DFT results

We ran r2SCAN+rVV10 on a Cd atom occupying a Ga lattice site in alpha-Ga₂O₃ (1 in 28) and found that its M_tot per cell is 1 Bohr magnetons and its maximum spin magnetic moment on a single atom is 0.114 Bohr magnetons. We ran HSEsol on Ga substituting for Hg in Cu2HgGeS3Se (Cm) (1 in 4) (remark: doubtful) and found that its M_tot per cell is 0.000 Bohr magnetons and its maximum spin magnetic moment on a single atom is 0.000 Bohr magnetons. When Ba₃NiO₄ (R-3c) is calculated with DFT-PBEsol, the M_tot per cell is 8 Bohr magnetons and the maximum spin magnetic moment on a single atom is 1.231 Bohr magnetons. When an In atom occupying a Ge lattice site in GeS₂ (I-42d) (1 in 16) is calculated with LAK (remark: doubtful), the M_tot per cell is 0.963 Bohr magnetons. We ran DFT-r2SCAN on a neutral O vacancy in Rb4IrO4 (C2/m) (36-atom cell) and found that its M_tot per cell is 8 Bohr magnetons and its maximum spin magnetic moment on a single atom is 1.325 Bohr magnetons. When a Zn atom occupying a Nb lattice site in ferroelectric LiNbO₃ (R3c) (1 in 8) is calculated with r2SCAN+rVV10, the M_tot per cell is 3 Bohr magnetons and the maximum spin magnetic moment on a single atom is 0.707 Bohr magnetons. When Li substituting for W in tetragonal WO3 (P4/ncc) (1 in 8) is calculated with PBE0 (remark: doubtful), the M_tot per cell is 3 Bohr magnetons. We ran MS1 on a neutral O monovacancy in Ra₂FeTaO₆ (Fm-3m) (40-atom cell) (remark: not the ground state) and found that its M_tot per cell is 18 Bohr magnetons and its maximum spin magnetic moment on a single atom is 4.075 Bohr magnetons. We ran PBEsol+SOC on a N atom occupying an O lattice site (site 2 of 3) in CaMg₃O₄ (Pmmm) (1 in 16) and found that its M_tot per cell is 0.998 Bohr magnetons, its maximum spin magnetic moment on a single atom is 0.476 Bohr magnetons and its maximum on-site orbital magnetic moment (absolute value) is 0.004 Bohr magnetons. We ran OFR2 on Ir substituting for Hg in beta-HgS (F-43m) (1 in 16) (remark: doubtful: the run may have ended in a false, metastable or unconverged electronic or spin state) and found that its M_tot per cell is 0.001 Bohr magnetons and its maximum spin magnetic moment on a single atom is 0.001 Bohr magnetons. When a neutral As monovacancy in GaAl₃P₂As₂ (Amm2) (32-atom cell) is calculated with LAK, the M_tot per cell is 1 Bohr magnetons and the maximum spin magnetic moment on a single atom is 0.081 Bohr magnetons. When a Nb atom occupying a U lattice site in Cs₂UO₄ (I4/mmm) (1 in 5) is calculated with DFT-HSE06, the M_tot per cell is 1 Bohr magnetons.